Computed values

Crystal	Space group	Case	Theory	Result
GdBiO4	C2/c	(110) surface, ending in O over Bi, from the bulk band edges	r2SCAN	E_vac − E_VBM 5.62 eV
NiO12P3V2	P-1	-	r2SCAN+U	Pugh's ratio B/G 2.55; longitudinal sound velocity vL 8.11 km s⁻¹; transverse speed of sound 4.12 km s⁻¹; average elastic wave velocity vm 4.61 km s⁻¹; Debye temperature (ΘD) 603 K; lower limit of lattice thermal conductivity 1.8 W/mK
Cu7Ni5	P3m1	-	EAM (force field)	arithmetic mean of the Voigt and Reuss shear moduli 59.58 GPa; Hill-averaged Young's modulus 158.3 GPa; elastic stiffness c11 243.9 GPa; elastic stiffness c12 127.6 GPa; elastic stiffness c13 86.87 GPa; elastic stiffness c33 293.9 GPa
barium diiodide	P-62m	mobile electrons	r2SCAN with spin–orbit coupling	absolute Seebeck coefficient S(T = 600 K) at doping level N = 1e+18 cm⁻³ -505 μV K⁻¹; absolute Seebeck coefficient S(T = 600 K) at doping level N = 1e+19 cm⁻³ -309 μV K⁻¹; absolute Seebeck coefficient S(T = 600 K) at doping level N = 1e+20 cm⁻³ -132 μV K⁻¹